Calculated properties

With DFT (r2SCAN), we obtain for the Ca-Y-Zn compound Ca<sub>4</sub>YZn<sub>5</sub> [P4/mmm] a bulk elastic modulus of 41 GPa.
With r²SCAN+U, we obtain for strontium vanadium oxide (Sr<sub>16</sub>V<sub>8</sub>O<sub>31</sub>) [P1] a bulk elastic modulus of 124 GPa.
With r²SCAN+rVV10, we obtain for strontium calcium phosphide (Sr<sub>2</sub>CaP<sub>2</sub>) [Ibam] a bulk elastic modulus of 42 GPa.
Calculations on the Y-Pd-Au-Al compound Y<sub>2</sub>PdAuAl<sub>4</sub> [Amm2] with DFT (r2SCAN) yield a bulk elastic modulus of 102 GPa.
Calculations on Al<sub>3</sub>BrHg<sub>3</sub>I<sub>2</sub>S<sub>3</sub> [P31m] with DFT (r2SCAN) yield a bulk elastic modulus of 19 GPa.
Calculations on the Sc-Mg-Au compound ScMg<sub>2</sub>Au<sub>3</sub> [P-3m1] with DFT (r2SCAN) yield a bulk elastic modulus of 100 GPa.
With DFT (r2SCAN), we obtain for magnesium mercury cadmium sulfide (MgHg<sub>2</sub>CdS<sub>4</sub>) [I-42m] a bulk elastic modulus of 59 GPa.
With DFT (r2SCAN), we obtain for the Y-Mg compound YMg<sub>12</sub> [I4/mmm] a bulk elastic modulus of 41 GPa.
Calculations on the Cu-Au-Zn compound Cu<sub>2</sub>AuZn<sub>3</sub> [Cmmm] with DFT (r2SCAN) yield a bulk elastic modulus of 134 GPa.
Calculations on AsSb<sub>3</sub>Zr<sub>5</sub> [P6<sub>3</sub>/mcm] with DFT (r2SCAN) yield a bulk elastic modulus of 118 GPa.
Calculations on CaGeRh<sub>3</sub>Si [P-6m2] with PET-OMAD-S (machine-learned potential) yield a bulk elastic modulus of 151 GPa.
Calculations on Cl<sub>4</sub>CrCsH<sub>18</sub>N<sub>6</sub>O<sub>8</sub> [R-3] with r²SCAN+U+rVV10 yield a bulk elastic modulus of 22 GPa.
With SevenNet-l3i5 (machine-learned potential), we obtain for copper aluminum gallium oxide (Cu<sub>2</sub>AlGaO<sub>4</sub>) [P2/c] ((2,2) superlattice) a bulk elastic modulus of 158 GPa.
With r²SCAN+rVV10, we obtain for barium platinum arsenide (Ba<sub>6</sub>PtAs<sub>2</sub>) [C2/m] a bulk elastic modulus of 14 GPa.
Calculations on BCl<sub>3</sub>Mo<sub>8</sub>S<sub>16</sub> [R32] with r²SCAN+rVV10 yield a bulk elastic modulus of 42 GPa.
With vdW-DF-cx, we obtain for ordered Rb<sub>2</sub>S<sub>0.5</sub>Se<sub>0.5</sub> [P4/mmm] a bulk elastic modulus of 19 GPa.
Calculations on lithium uranium oxide (Li<sub>4</sub>UO<sub>5</sub>) [I4/m] with r²SCAN+U yield a bulk elastic modulus of 88 GPa.
Calculations on Fe5CoB2 [Pmmm] with DFT (r2SCAN) yield a bulk elastic modulus of 214 GPa.
With PET-OMat-S (machine-learned potential), we obtain for the Rh-Cu-Ga compound RhCuGa<sub>2</sub> [I-4m2] a bulk elastic modulus of 138 GPa.
With DFT (r2SCAN), we obtain for barium magnesium ruthenium germanide (BaMgRu<sub>2</sub>Ge<sub>2</sub>) [P4mm] a bulk elastic modulus of 58 GPa.
With DFT (r2SCAN), we obtain for lanthanum copper platinum oxide (La<sub>2</sub>CuPtO<sub>6</sub>) [P2<sub>1</sub>/m] a bulk elastic modulus of 159 GPa.
With DFT (r2SCAN), we obtain for lanthanum platinum boride (LaPt<sub>3</sub>B) [P4mm] a bulk elastic modulus of 176 GPa.
With DFT (r2SCAN), we obtain for Ti2Cr3Si [P63/mmc] a bulk elastic modulus of 200 GPa.
With hybrid DFT (HSE06), we obtain for B<sub>2</sub>C<sub>2</sub>Sr [I4/mcm] a bulk elastic modulus of 136 GPa.
Calculations on BeZnSi2Sb3P [P1] with DFT (r2SCAN) yield a bulk elastic modulus of 67 GPa.
With DFT (r2SCAN), we obtain for Ba3SbO6 [P21/c] a bulk elastic modulus of 92 GPa.
With r²SCAN+rVV10, we obtain for OS<sub>3</sub>Si<sub>2</sub> [R-3] a bulk elastic modulus of 27 GPa.
With DFT (r2SCAN), we obtain for silver titanium niobium telluride (AgTi<sub>2</sub>NbTe<sub>6</sub>) [C2/m] a bulk elastic modulus of 32 GPa.
Calculations on ScTaW2C4 [P63mc] with DFT (PBEsol) yield a bulk elastic modulus of 318 GPa.
Calculations on the Sc-Zr-Au-Ga compound ScZrAu<sub>2</sub>Ga<sub>2</sub> [P-6m2] with DFT (r2SCAN) yield a bulk elastic modulus of 121 GPa.
With DFT (r2SCAN), we obtain for lead oxide (Pb<sub>2</sub>O<sub>3</sub>) [R-3] a bulk elastic modulus of 35 GPa.
With r²SCAN+rVV10, we obtain for sodium silver antimonide (Na<sub>3</sub>Ag<sub>3</sub>Sb<sub>2</sub>) [R-3m] a bulk elastic modulus of 31 GPa.